Computed values

Holes in HfZr2Pd4Sb4 in I-42m was studied in HSE06 with spin–orbit coupling, where its Seebeck coefficient at 900 K (doping 1e+18 per cm³) equals 248 μV/K, its Seebeck coefficient at 900 K (doping 1e+19 per cm³) equals 507 μV/K, its Seebeck coefficient at 900 K (doping 1e+20 per cm³) equals 326 μV/K and its Seebeck coefficient at 900 K (doping 1e+21 per cm³) equals 144 μV/K. Within HSE06 with spin–orbit coupling, mobile holes (h⁺) in CdAl4As4S in #160 is found to have a Seebeck coefficient at 900 K (doping 1e+18 per cm³) of 624 μV/K, a Seebeck coefficient at 900 K (doping 1e+19 per cm³) of 428 μV/K, a Seebeck coefficient at 900 K (doping 1e+20 per cm³) of 246 μV/K and a Seebeck coefficient at 900 K (doping 1e+21 per cm³) of 118 μV/K. Within r²SCAN with spin–orbit coupling, electrons in the conduction band of Mg6ZrO8 in #225 is found to have a Seebeck coefficient at 900 K (doping 1e+18 per cm³) of -583 μV/K, a Seebeck coefficient at 900 K (doping 1e+19 per cm³) of -389 μV/K, a Seebeck coefficient at 900 K (doping 1e+20 per cm³) of -224 μV/K and a Seebeck coefficient at 900 K (doping 1e+21 per cm³) of -158 μV/K. Electrons in GaAlSb2 in I-42d was studied in r²SCAN with spin–orbit coupling (remark: The undoped crystal's own electrons and holes change the coefficient by 10 μV/K or more up to 10¹⁸ per cm³ at 900 K, and the second set's often at heavier doping and lower temperature too. Those values hang on the gap, and on giving electrons and holes the same relaxation time. r2SCAN usually makes a gap too narrow. HSE06 gives these bands a gap of 1.23 eV), where its Seebeck coefficient at 900 K (doping 1e+18 per cm³) equals -613 μV/K, its Seebeck coefficient at 900 K (doping 1e+19 per cm³) equals -464 μV/K, its Seebeck coefficient at 900 K (doping 1e+20 per cm³) equals -276 μV/K and its Seebeck coefficient at 900 K (doping 1e+21 per cm³) equals -120 μV/K. Holes in Rb2ZrF6 in P-3m1 was studied in HSE06 with spin–orbit coupling (remark: The holes are so heavy that they may hop rather than move in bands, which the calculation assumes), where its Seebeck coefficient at 900 K (doping 1e+18 per cm³) equals 950 μV/K, its Seebeck coefficient at 900 K (doping 1e+19 per cm³) equals 752 μV/K, its Seebeck coefficient at 900 K (doping 1e+20 per cm³) equals 553 μV/K and its Seebeck coefficient at 900 K (doping 1e+21 per cm³) equals 355 μV/K. Within r²SCAN with spin–orbit coupling, mobile holes (h⁺) in BiInWO6 in #163 is found to have a Seebeck coefficient at 900 K (doping 1e+18 per cm³) of 573 μV/K, a Seebeck coefficient at 900 K (doping 1e+19 per cm³) of 377 μV/K, a Seebeck coefficient at 900 K (doping 1e+20 per cm³) of 198 μV/K and a Seebeck coefficient at 900 K (doping 1e+21 per cm³) of 90 μV/K. Within HSE06 with spin–orbit coupling, mobile holes (h⁺) in δ′-strontium metasilicate (remark: The holes are so heavy that they may hop rather than move in bands, which the calculation assumes) is found to have a Seebeck coefficient at 900 K (doping 1e+18 per cm³) of 793 μV/K, a Seebeck coefficient at 900 K (doping 1e+19 per cm³) of 594 μV/K, a Seebeck coefficient at 900 K (doping 1e+20 per cm³) of 396 μV/K and a Seebeck coefficient at 900 K (doping 1e+21 per cm³) of 192 μV/K. Electrons in TbCuPb in P63mc was studied in r²SCAN with spin–orbit coupling (remark: The undoped crystal's own electrons and holes change the coefficient by 10 μV/K or more up to 10²¹ per cm³ at 300 K, up to 10²¹ at 600 K and up to 10²¹ at 900 K, and the second set's often at heavier doping and lower temperature too. Those values hang on the overlap, and on giving electrons and holes the same relaxation time. r2SCAN can close a real gap. In the DFT code and without spin-orbit coupling, HSE06 gives these bands no gap), where its Seebeck coefficient at 900 K (doping 1e+18 per cm³) equals -34 μV/K, its Seebeck coefficient at 900 K (doping 1e+19 per cm³) equals -35 μV/K, its Seebeck coefficient at 900 K (doping 1e+20 per cm³) equals -36 μV/K and its Seebeck coefficient at 900 K (doping 1e+21 per cm³) equals -43 μV/K.